Computed values

compound, symmetry, case, functional, remark, result
LaRuZn11, #12, -, r²SCAN, -, L* (CIELAB colour) 81; color coordinate a* -1; yellowness (b*) -1; chroma in the CIE L*a*b* colour space 1
Ca2CrO3(PO4), Cm, -, r2SCAN+U and HSE06, -, static k value 9
Ba3YRhO6, #167, -, r²SCAN, -, CBM effective mass 2.90 m₀
Mo3MnB4, #6, (20-1) facet, r²SCAN, -, surface energy γ 3.0 J/m2
TaNi2Ga/CdZnTe2(001) contact, -, -, r2SCAN with HSE06 band edges, this method failed its lab check, n-SBH 0.84 eV; p-SBH 0.64 eV
Sc3Cu4Ge4, #71, -, r²SCAN, "metallic, and in good metals electrons carry most of the heat", electronic part of the thermal conductivity at 300 K derived from the electrical resistivity via the W–F law 37 W/m·K; ratio of bulk to shear moduli (K/G) 1.64; vl 5.74 km s⁻¹; transverse sound velocity 3.33 km s⁻¹; Debye sound velocity vD 3.69 km s⁻¹; θD 439 K; lower limit of lattice thermal conductivity 1.1 W/m·K
a-HfO2/crystalline WZn interface, -, -, r2SCAN with HSE06 band edges, a learned potential made the glass; doubtful, p-SBH 4.15 eV
Y3Fe2Au, #123, using the Y3Ru2Au cell parameters, HSEsol, -, calculated bandgap 0.0 eV
VWNi2B2, #31, "(011) facet, non-spin-polarized", r²SCAN, -, surface energy γ 3.5 J/m2
Ca3PdN, Pm-3m, (221) surface, r²SCAN, -, surface energy γ 0.8 J/m2
Ruddlesden–Popper K2SrTa2O7, -, -, r²SCAN, -, G-modulus 61.1 GPa; modulus of elasticity 155 GPa; lateral contraction ratio ν 0.27; calculated density 6.16 g/cm3; bulk modulus 104 GPa; universal anisotropy factor AU 1.9
Sr2CaP2, #36, -, r2SCAN+rVV10, without LO-TO splitting, top zone-centre optical mode 307 cm-1
AgCd26Se26At, #160, (11-20) facet, r²SCAN, -, surface energy γ 0.3 J/m2
SrCa2In2Ge, #63, -, r²SCAN, -, absolute value of the nuclear quadrupole coupling constant of calcium 0.687 MHz; highest-frequency Ca NQR line 0.146 MHz; indium electric field gradient (Vzz) -9.79 ×10²¹ V/m²; electric field gradient asymmetry η at the indium nucleus 0.48; absolute value of the nuclear quadrupole coupling constant of indium 183 MHz; highest-frequency In NQR line 29.9 MHz
Fm-3m LaTe(100) on Pnma PbCl2(100), -, -, r2SCAN+rVV10 with HSE06 band edges, this method failed a lab check: a barrier's change between two metals on one substrate, n-SBH 0.309 eV; p-SBH 3.95 eV
vacancy-ordered double perovskite Rb2TiBr6, -, -, r2SCAN+rVV10, -, average QTAIM charge of Rb 0.87 e; average QTAIM charge of Ti 1.95 e; average QTAIM charge of Br -0.61 e